Calculated properties

crystal & symmetry & case & theory & Seebeck coefficient at 900 K (doping 1e+18 per cm³) [μV/K] & Seebeck coefficient at 900 K (doping 1e+19 per cm³) [μV/K] & Seebeck coefficient at 900 K (doping 1e+20 per cm³) [μV/K] & Seebeck coefficient at 900 K (doping 1e+21 per cm³) [μV/K] \\
\hline
CuLaBaSeS₂ & Cmcm & holes & r2SCAN with spin–orbit coupling & 766 & 569 & 373 & 192 \\